DFT results

| Compound | Space group | Functional | Result |
|---|---|---|---|
| Sr<sub>2</sub>GaSi<sub>2</sub> | C2/m, monoclinic | DFT (r2SCAN) | energy above the convex hull 70 meV per atom; E<sub>coh</sub> 3.63 eV atom⁻¹; Fermi-level density of states 0.36 per eV per atom; unenhanced Sommerfeld coefficient γ 4.20 mJ/(mol K²); mass density 3.90 g/cm3 |
| Ru5RhGa6 | Immm | DFT (r2SCAN) | energy above the convex hull 3 meV per atom; E<sub>coh</sub> 4.91 eV atom⁻¹; Fermi-level density of states 0.76 per eV per atom; unenhanced Sommerfeld coefficient γ 21.4 mJ/(mol K²); mass density 10.54 g/cm3 |
| Hf<sub>2</sub>NiP | P2<sub>1</sub>/m, monoclinic | DFT (r2SCAN) | energy above the convex hull 0.0 meV per atom; E<sub>coh</sub> 6.23 eV atom⁻¹; Fermi-level density of states 0.51 per eV per atom; unenhanced Sommerfeld coefficient γ 4.80 mJ/(mol K²); mass density 11.53 g/cm3; formation enthalpy with spin-orbit coupling -1.040 eV atom⁻¹ |
| Zr<sub>2</sub>AlSi<sub>2</sub> | C2/c, monoclinic | DFT (r2SCAN) | energy above the convex hull 22 meV per atom; E<sub>coh</sub> 5.63 eV atom⁻¹; Fermi-level density of states 0.42 per eV per atom; unenhanced Sommerfeld coefficient γ 4.90 mJ/(mol K²); mass density 5.19 g/cm3 |
| CaY<sub>2</sub>Cu<sub>4</sub>Ga<sub>2</sub> | C2/m, monoclinic | DFT (r2SCAN) | energy above the convex hull 51 meV per atom; E<sub>coh</sub> 3.88 eV atom⁻¹; Fermi-level density of states 0.52 per eV per atom; unenhanced Sommerfeld coefficient γ 11.07 mJ/(mol K²); mass density 5.91 g/cm3 |
| CaHfPt<sub>2</sub> | P4/mmm, tetragonal | DFT (r2SCAN) | energy above the convex hull 11 meV per atom; E<sub>coh</sub> 6.04 eV atom⁻¹; Fermi-level density of states 0.52 per eV per atom; unenhanced Sommerfeld coefficient γ 4.92 mJ/(mol K²); mass density 12.63 g/cm3; formation enthalpy with spin-orbit coupling -1.058 eV atom⁻¹ |
| MgZr<sub>3</sub>Pd<sub>4</sub> | I4/mmm, tetragonal | DFT (r2SCAN) | energy above the convex hull 65 meV per atom; E<sub>coh</sub> 5.02 eV atom⁻¹; Fermi-level density of states 0.76 per eV per atom; unenhanced Sommerfeld coefficient γ 14.32 mJ/(mol K²); mass density 8.38 g/cm3 |
| V<sub>2</sub>NiPt<sub>5</sub> | Pbam, orthorhombic | DFT (r2SCAN) | energy above the convex hull 26 meV per atom; E<sub>coh</sub> 5.79 eV atom⁻¹; Fermi-level density of states 0.92 per eV per atom; unenhanced Sommerfeld coefficient γ 17.28 mJ/(mol K²); mass density 16.53 g/cm3; formation enthalpy with spin-orbit coupling -0.473 eV atom⁻¹ |